Simulation summary

According to r²SCAN with HSE06 band edges, N_{O} in Lu3B5O12 (Pmna) (4g position, fractional coordinates 0.25, 0.66, 0.25, growth environment where the defect forms most readily) (remark: further charges may be stable) has a ΔH_f (E_F = E_VBM + E_g/2) of 1.35 eV. According to r²SCAN with HSE06 band edges, Vac_{Mg} in pyrite-type MgSe2 (Pa-3) (under the most favorable growth conditions for the defect) has a ΔH_f (E_F = E_VBM + E_g/2) of 0.91 eV. According to r²SCAN with HSE06 band edges, Mg_{Al} in Sr3Al3Ge2SbO14 (P321) (under the most favorable growth conditions for the defect) (remark: further charges may be stable) has a ΔH_f (E_F = E_VBM + E_g/2) of 0.58 eV. At the r²SCAN with HSE06 band edges level, Li_{i} in lithium magnesium ruthenium hydride (LiMg2RuH7) (P63/mmc) (in equilibrium with the host's decomposition products) shows a ΔH_f (E_F = E_VBM + E_g/2) of -0.65 eV. At the r²SCAN+rVV10 with HSE06 band edges level, Se_{Br} in strontium thorium bromide (SrThBr6) (Pmma) (4i site at (0.07, 0, 0.86), under the growth conditions most favorable for the defect) shows a ΔH_f (E_F = E_VBM + E_g/2) of 0.59 eV. At the r²SCAN with HSE06 band edges level, Li_{i} in 10H-SiC (P3m1) (under the most favorable growth conditions for the defect) shows a ΔH_f (E_F = E_VBM + E_g/2) of 1.32 eV. At the r²SCAN+rVV10 with HSE06 band edges level, Li on Mg's site in MgHgSn2As4 (I-4) (in the growth that favours it most) shows a ΔH_f (E_F = E_VBM + E_g/2) of 0.59 eV. According to r²SCAN+rVV10 with HSE06 band edges, Vac_{S} in rubidium silver niobium sulfide (Rb2AgNbS4) (Fddd) (under the most favorable growth conditions for the defect) (remark: further charges may be stable) has a ΔH_f (E_F = E_VBM + E_g/2) of 2.71 eV. According to r²SCAN with HSE06 band edges, Li_{Zn} in ZnSO4 (Pnma) (under the most favorable growth conditions for the defect) (remark: further charges may be stable; By its imaginary polar vibration the perfect crystal would distort at 0 K, and these numbers are for the undistorted form) has a ΔH_f (E_F = E_VBM + E_g/2) of -0.67 eV. According to r²SCAN+rVV10 with HSE06 band edges, N_{Se} in Sb2TeSe2 (R3m) (under growth conditions most conducive to the defect, on the 3a site at (0, 0, 0.83)) has a ΔH_f (E_F = E_VBM + E_g/2) of 2.45 eV. At the r²SCAN with HSE06 band edges level, N_{O} in Nd(SO4)(OH) (P21/c) (4e site at (0.2, 0.07, 0.95), most favorable growth conditions for the defect) shows a ΔH_f (E_F = E_VBM + E_g/2) of 2.57 eV. According to r²SCAN with HSE06 band edges, Be_{Al} in theta-Al2O3 (4i site at (0.09, 0, 0.3), under the growth conditions most favorable for the defect) (remark: further charges may be stable) has a ΔH_f (E_F = E_VBM + E_g/2) of 0.38 eV. According to r²SCAN with HSE06 band edges, H_{i} in wurtz-stannite AgCd2GaS4 (under the most favorable growth conditions for the defect) has a ΔH_f (E_F = E_VBM + E_g/2) of 1.13 eV. At the r²SCAN with HSE06 band edges level, Sr_{i} in Sr2GeO4 (Fddd) (under the most favorable growth conditions for the defect) (remark: further charges may be stable) shows a ΔH_f (E_F = E_VBM + E_g/2) of 3.14 eV. According to r²SCAN with HSE06 band edges, Vac_{Mg} in magnesium cadmium oxide (MgCdO2) (Cm) (under growth conditions most conducive to the defect, on the 2a site at (0, 0, 0)) (remark: further charges may be stable) has a ΔH_f (E_F = E_VBM + E_g/2) of 4.23 eV. At the r²SCAN with HSE06 band edges level, vanadium at the Li position in hexagonal Li3P (Wyckoff position 4f (1/3, 2/3, 0.58), most favorable growth conditions for the defect) shows a ΔH_f (E_F = E_VBM + E_g/2) of 1.08 eV.